Computed values

| formula | space group | method | remark | result |
|---|---|---|---|---|
| ZrSi5C3Ge3 | Pm | PET-OMat-S (machine-learned potential) | - | volume of the unit cell (Z = 1) 188.3 Å³ |
| LuZn2 | Imma | r²SCAN | - | volume of the unit cell 222.0 Å³; number of formula units Z 4; volume per atom 18.50 Å³ |
| FeCu4In | F-43m | LDA | not the ground state | volume of the conventional unit cell 301.9 Å³; number of atoms in the cell 24 |
| AuIn | P-1 | PET-OMAD-S (machine-learned potential) | - | unit cell volume 83.77 Å³; number of atoms in the cell 4 |